{"formula": "PtMgCaGe2", "sg": "I-4m2, #119", "xc": "WC", "remark": "doubtful: it includes the strain energy of another functional's geometry", "formation energy [eV/atom]": -0.7}